DFT results

crystal & method & work of separation (WoS) [J/m^2] & shortest interfacial contact distance [angstrom] & interfacial dipole [eV] \\
\hline
monoclinic SrGa$_{4}$O$_{7}$(110) with a cubic Si(100) overlayer & r2SCAN+rVV10 & 2.23 & 1.70 & 1.37 \\